[r²SCAN] Ir5ZnGa4 intermetallic in P4/mmm, Mössbauer signal from 193Ir nuclei: average Mössbauer isomer shift (IS) referenced to iridium metal = -1.24 mm/s
[r²SCAN] Ir4PtIn5 intermetallic in P4/mmm, Mössbauer signal from 193Ir nuclei: average Mössbauer isomer shift (IS) referenced to iridium metal = -1.33 mm/s
[r²SCAN] La3Ir4Si4 (lanthanum iridium silicide) in Immm, Mössbauer signal from 193Ir nuclei: average Mössbauer isomer shift (IS) referenced to iridium metal = 0.66 mm/s
[r²SCAN] La2Ir4PdGe3 (lanthanum iridium palladium germanide) in P-4m2, Mössbauer signal from 193Ir nuclei: average Mössbauer isomer shift (IS) referenced to iridium metal = 0.17 mm/s
[r²SCAN] Ti5Ir6Al intermetallic in Immm, Mössbauer signal from 193Ir nuclei: average Mössbauer isomer shift (IS) referenced to iridium metal = 1.01 mm/s